Computed values

PET-OMat-S (machine-learned potential) run on Hf2Si (I4/mcm) finished: formation energy per atom = -0.7 eV/atom; vs observed: formation enthalpy -190 kJ/mol (298 K)
r2SCAN meta-GGA run on monoclinic Bi1 La1 O4 (C2/c, no. 15), neutral La monovacancy, La-rich (remark: ends as another defect, in which one Bi atom has moved into the empty site) finished: variation of the total magnetic moment = 1 Bohr magnetons
r2SCAN meta-GGA run on NbPd2Zn (P4/mmm) finished: imaginary dielectric function ε_2 (interband only) at 0.5 eV = 45, imaginary dielectric function ε_2 (interband only) at 0.75 eV = 41, imaginary dielectric function ε_2 (interband only) at 1 eV = 38, imaginary dielectric function ε_2 (interband only) at 1.25 eV = 35, imaginary dielectric function ε_2 (interband only) at 1.5 eV = 32, imaginary dielectric function ε_2 (interband only) at 2 eV = 20
r2SCAN meta-GGA run on orthorhombic Ca2 O3 Zn1 (Cmc21, no. 36) finished: conduction-band density-of-states effective mass = 0.42 mₑ, effective DOS N_c (T = 300 K) = 6.9e+18 cm⁻³, energy distance from the lowest conduction band to the next = 1.64 eV, hole effective mass m_h* = 2.4 mₑ, m*_DOS,h = 15 mₑ, N_v at 300 K = 1.4e+21 cm⁻³
r²SCAN+rVV10 with HSE06 band edges run on HgZn3Se4 (Pmn21), Li on Zn's site, site 4b at 0.25 0.34 0.49 finished: E(1-/0) - E_VBM = 0.06 eV, E_CBM - E(1-/0) = 1.63 eV
r²SCAN + SOC run on trigonal I7 Nb3 Te1 (P3m1, no. 156), electron carriers (remark: The undoped crystal's own electrons and holes change the coefficient by 10 μV/K or more up to 10¹⁸ per cm³ at 600 K and up to 10¹⁹ at 900 K, and the second set's often at heavier doping and lower temperature too. Those values hang on the gap, and on giving electrons and holes the same relaxation time. r2SCAN usually makes a gap too narrow. HSE06 gives these bands a gap of 1.08 eV) finished: Seebeck coefficient at 600 K and a carrier concentration of 1e+18 cm⁻³ = -437 μV K⁻¹, Seebeck coefficient at 600 K and a carrier concentration of 1e+19 cm⁻³ = -441 μV K⁻¹, Seebeck coefficient at 600 K and a carrier concentration of 1e+20 cm⁻³ = -256 μV K⁻¹, Seebeck coefficient at 600 K and a carrier concentration of 1e+21 cm⁻³ = -83 μV K⁻¹
r²SCAN+U run on β-VO(SO4) (Pnma, no. 62) finished: 3d orbital population per V atom (occupied states) = 3.0, occupied V 3d band centre relative to the VBM = -3.17 eV, 3p orbital population per S atom (occupied states) = 1.2, occupied S 3p band centre relative to the VBM = -7.55 eV, 2p orbital population per O atom (occupied states) = 4.8, occupied O 2p band centre relative to the VBM = -4.03 eV
HSE06 hybrid DFT run on monoclinic Cu1 O6 P2 (C2/c, no. 15) finished: theoretical minimum direct band gap = 4.61 eV
HSE06 + SOC run on tetragonal Be1 Ge1 Sb2 (I-42d, no. 122), electron carriers finished: maximum PF/τ at 300 K with a Seebeck coefficient of at least 100 μV/K in magnitude = 4.3 ×10¹⁰ W/(m K² s), maximum PF/τ at 600 K with a Seebeck coefficient of at least 100 μV/K in magnitude = 14 ×10¹⁰ W/(m K² s)
DFT (PBEsol) run on Tl2CdGeS4 (I-42m) (remark: without LO-TO splitting) finished: highest optical phonon frequency at Γ = 370 1/cm
r²SCAN+U run on SrNiRuO6 (C2) finished: saturation magnetic polarisation J_s = 0.20 T
r²SCAN+rVV10 run on CsLiZrCl6 (P-31c) finished: cesium electric field gradient (V_zz) = -6.89 ×10²¹ V/m², EFG asymmetry (Cs) = 0.00, magnitude of e²qQ/h at the Cs site = 0.571 MHz, maximum cesium nuclear quadrupole resonance (NQR) frequency = 0.122 MHz, lithium electric field gradient (V_zz) = -0.006 ×10²¹ V/m², EFG asymmetry (Li) = 0.00
DFT (PBEsol) run on tetragonal Mg5 Zr3 (I4/mmm, no. 139) finished: D(E) averaged from about 0.2 eV below to about 0.2 eV above E_F = 0.991 states/eV per atom
PBEsol+DMFT at 600 K with a fixed double counting, paramagnetic run on rhombohedral Co8 H1 (R-3m, no. 166), double counting: fixed, bands: pbesol, kelvin: 600 finished: theoretical paramagnetic-phase band gap from dynamical mean-field theory = 0.0 eV, DMFT mass enhancement 1/Z = 2.11, DMFT Sommerfeld coefficient C_el/T per formula unit = 111.4 mJ/(mol K²), maximum persistent local moment μ_loc (one Cartesian component, paramagnetic DMFT) = 0.76 Bohr magnetons, maximum DMFT instantaneous local moment √⟨m_z²⟩ = 1.62 Bohr magnetons
DFT (PBEsol) run on (311)-oriented L12 Pu3Ga surface, 6.7 Å film (remark: not the ground state) finished: surface energy per unit area = 1.5 J m⁻²
r2SCAN meta-GGA run on orthorhombic K2HgCl4·H2O (Pbam, no. 55) finished: pressure derivative of the band gap = -87.4 meV/GPa, theoretical dE_g/d ln V = 1.59 eV, theoretical volume deformation potential of the minimum direct band gap = 1.59 eV, bulk modulus −V(∂P/∂V) = 18.2 GPa
HSE06 with r²SCAN's spin-orbit shift run on bilayer with WSeS on top of HfS2 finished: theoretical energy gap of HfS2 = 2.01 eV, theoretical energy gap of WSeS = 1.90 eV
MACE-MPA-0 (machine-learned potential) run on orthorhombic ordered Hg0.25Zn0.75S0.25Te0.75 (Amm2, no. 38) finished: lowest ω_opt(Γ) (< 0 if imaginary) = 18.71 1/cm
r²SCAN+rVV10 run on Fm-3m Al(100) on I-42d AgAlSe2(110) (remark: this method failed a lab check: work of separation) finished: work of separation = 0.734 J m⁻²
r²SCAN with the gap of HSE06, with independent particles run on rhombohedral In1 La1 Se5 Sn3 (R3m, no. 160), gap: HSE06, wavelength: 413, period: 113, width: 34, height: 170 finished: film n at 413 nm = 3.82, imaginary part of the film's refractive index at 413 nm = 2.64
r2SCAN meta-GGA run on trigonal Ba1 Mg2 O8 P2 (P-3, no. 147) finished: lowest ω_opt(Γ) (< 0 if imaginary) = 68.81 1/cm, ⟨ε_∞⟩ = 2.369, orientationally averaged refractive index in the long-wavelength limit = 1.539, signed birefringence (n_ε − n_ω) = 0.003
r2SCAN meta-GGA run on orthorhombic Au1 S3 Sc1 Sn1 (Pnma, no. 62) finished: elastic stiffness C11 = 71.9 GPa, elastic stiffness C12 = 35.3 GPa, elastic stiffness C13 = 30.1 GPa, elastic stiffness C22 = 88.0 GPa, elastic stiffness C23 = 28.9 GPa, elastic stiffness C33 = 146 GPa
r2SCAN meta-GGA run on lapieite (CuNiSbS3) finished: effective mass of holes in the a direction = 0.66 mₑ, hole effective mass along c = 1.1 mₑ, hole effective mass along b = 1.9 mₑ
r²SCAN with HSE06 band edges run on monoclinic Cu2 Hf1 Se3 (C2/m, no. 12), native Hf interstitial, in the growth that favours it most finished: formation energy E_f of the defect with charge +4 for a Fermi level at the top of the valence band = 1.06 eV, formation energy E_f of the defect with charge +3 for a Fermi level at the top of the valence band = 1.78 eV
DFT (PBEsol) run on hexagonal ordered Ti2Se0.5S0.5 (P-6m2, no. 187), on the lattice of Hf4SeS (remark: doubtful) finished: ρ_ab (phonon-limited, 300 K) = 110.3 micro-ohm cm, ρ_c (phonon-limited, 300 K) = 528.7 micro-ohm cm, λ_ep = 0.345, mean free path of electrons at 300 K = 2.048 nm
r2SCAN meta-GGA run on orthorhombic Ga2 Ir1 Pd2 (Cmmm, no. 65) finished: volume = 15 Å³ per atom
r2SCAN meta-GGA run on tetragonal Al3 Co4 Si1 (P4/mmm, no. 123) finished: site magnetic moment (max.) = 0.73 Bohr magnetons, saturation magnetic polarisation J_s = 0.21 T, spin polarization ratio at the Fermi energy (absolute value) = 54 %, energy of the lowest non-ferromagnetic order relative to the ferromagnetic state = 7 meV per magnetic atom
r2SCAN meta-GGA run on orthorhombic Ru1 Sc1 Ta2 (Immm, no. 71) finished: shear modulus of elasticity = 81.6 GPa, elastic modulus (E) = 212 GPa, Poisson's ratio = 0.30, theoretical density = 12.1 g/cm^3, bulk modulus −V(∂P/∂V) = 173 GPa, universal elastic anisotropy (A_U) = 0.08
r²SCAN + SOC run on BiSbS3 (Pnma) (remark: The undoped crystal's own electrons and holes change the coefficient by 10 μV/K or more up to 10¹⁸ per cm³ at 900 K, and the second set's often at heavier doping and lower temperature too. Those values hang on the gap, and on giving electrons and holes the same relaxation time. r2SCAN usually makes a gap too narrow. HSE06 gives these bands a gap of 1.39 eV) finished: σ_aa/τ at zero doping and T = 600 K = 0.00034 ×10¹⁸ per Ω m s, σ_aa/τ at zero doping and T = 900 K = 0.017 ×10¹⁸ per Ω m s, b-axis electrical conductivity per relaxation time σ/τ of the undoped material at 600 K = 0.00054 ×10¹⁸ per Ω m s, b-axis electrical conductivity per relaxation time σ/τ of the undoped material at 900 K = 0.028 ×10¹⁸ per Ω m s, undoped conductivity σ along lattice vector c divided by scattering time τ at 600 K = 0.00015 ×10¹⁸ per Ω m s, undoped conductivity σ along lattice vector c divided by scattering time τ at 900 K = 0.0070 ×10¹⁸ per Ω m s
HSE06+D3 run on orthorhombic ordered GeSe0.8S0.2 (Cmcm, no. 63) finished: total magnetic moment per atom = 0.0 μB per atom
HSE06 hybrid DFT run on monoclinic C7 Y4 (P21/c, no. 14) finished: theoretical bandgap = 1.2 eV
r²SCAN+rVV10 run on Pt(110)/monolayer PtTe2 finished: unrelaxed work of separation W_sep = 2.195 J m⁻², interlayer spacing at the contact = 2.109 Å, contact work function = 5.409 eV, sheet-induced vacuum level shift = -0.666 eV